DFT results

compound, symmetry, functional, "energy of mixing ΔE_mix (reference states: HfPd2Au and HfPt2Au, both in space group I4/mmm) [meV atom⁻¹]"
orthorhombic intermetallic Hf2Pd3PtAu2, C222, RPA@r2SCAN, -7.839